Simulation summary

According to PET-OMat-S (machine-learned potential), ScHfSb [P4/nmm, No. 129] has a cell volume V (6 atoms) of 138.9 Å³ and a volume per atom of 23.15 Å³.
According to HSE06, MgBH5 [C2/c] has a cell volume (28 atoms) of 249.4 Å³.
At the PET-OMat-S (machine-learned potential) level, Hf2FeN [P6_3/mmc, No. 194] shows a conventional cell volume (Z = 2) of 115.3 Å³.
At the rSCAN level, Ag3Sb [P6_3/mmc, No. 194] shows a volume of the unit cell (Z = 2) of 168.0 Å³.
At the PET-OMat-S (machine-learned potential) level, Cs2LiSbBr6 [P4/mmm, No. 123] shows a cell volume (10 atoms) of 375.1 Å³.
According to r²SCAN+D3(BJ), GaS [P-3m1] has a unit-cell volume (Z = 2) of 86.40 Å³.
According to r²SCAN, V3N2 [C2/m] has a cell volume of 196.6 Å³ and a number of formula units Z of 4.
According to r²SCAN, La3Pd2Au4 [C2/m, No. 12] has a unit cell volume of 428.6 Å³ and a number of atoms in the cell of 18.